Crystal & Space group & Theory & States at the Fermi level per eV per atom of its element (Zr 4d) & States at the Fermi level per eV per atom of its element (Cu 3d) & States at the Fermi level per eV per atom of its element (Ge 4s) & States at the Fermi level per eV per atom of its element (Ge 4p) \\
\hline
Cu1 Ge2 Zr1 & P4/nmm, tetragonal & DFT (r2SCAN) & 0.80 & 0.14 & 0.019 & 0.26 \\